- rhombohedral SnInFe3S2 (R-3m): DFT-r2SCAN λ_dip (reflectance) 490 nm, reflectance at the dip 40 %
- tetragonal Ga2Ru2BaB (P4/mmm): DFT-r2SCAN λ_dip (reflectance) 560 nm, reflectance at the dip 38 %
- monoclinic Mn2Y2C3 (C2/m): DFT-r2SCAN λ_dip (reflectance) 530 nm, reflectance at the dip 40 %
- orthorhombic Pt5NiSc6 (Cmmm): DFT-r2SCAN λ_dip (reflectance) 430 nm, reflectance at the dip 21 %